Ti2FePdBi2 [I-42d]
functional: r²SCAN
average net Bader charge per Ti atom: 1.29 e
average net Bader charge per Fe atom: -0.61 e
average net Bader charge per Pd atom: -1.13 e
average net Bader charge per Bi atom: -0.42 e

Cu3GeO2(PO4)2 [P21/m]
functional: r²SCAN
shear modulus: 48.8 GPa
Young's modulus (Y): 125 GPa
Poisson's ratio ν: 0.28
ρ: 4.47 g/cm^3
bulk modulus B: 85.0 GPa
universal anisotropy: 1.1

orthorhombic PtGe
functional: PBEsol
shear modulus: 62 GPa
Young's modulus (Y): 166 GPa

Tl3U3SnS8 [R-3m]
functional: r2SCAN+rVV10
magnetic moment at the U site: 2.13 μB